Ba2UCdO6 [No. 225]; HSE; cell volume V 644.0 Å³; number of formula units Z 4
Ti3SnO8 [Immm]; rigid-ion Morse (force field); cell volume 260.2 Å³; number of formula units Z 2; volume per atom 10.84 Å³